Simulation summary

Task: estimate the r2SCAN result for YTiB4 (space group #191).
Answer: total magnetic moment 0.00 μB per formula unit

Q: What does PBEsol give for Co2Pt4Ni3 (space group #12)?
A: The total magnetic moment is 6.95 μB per formula unit.

Q: What does r2SCAN+rVV10 give for Ba2Ag2Te3 (space group #166)?
A: The net moment is 0.00 μB/formula unit.

Task: estimate the r2SCAN result for europium orthosilicate (Eu2SiO4) (space group #62).
Answer: net moment per formula unit 14.0 μB